Calculated properties

When BeF4Mn in I4_1/amd, no. 141 is calculated with r2SCAN+U, at 300 K with vibrations, the volume at 300 K with vibrations by r2SCAN+U is 10.91 Å³ per atom.